crystal	space group	theory	result
CrVAs2	Pmc21	PBEsol	unit cell volume 113.1 Å³; number of atoms in the cell 8
Li5Sc3	Cmmm	r2SCAN	volume of the unit cell (Z = 2) 344.0 Å³
VLi2NaF6	R3	r2SCAN+U	cell volume (hexagonal axes, Z = 3) 328.5 Å³
ZrCo2Si2	I4/mmm	HISS	volume of the unit cell 129.3 Å³; number of atoms in the cell 10; volume per atom 12.93 Å³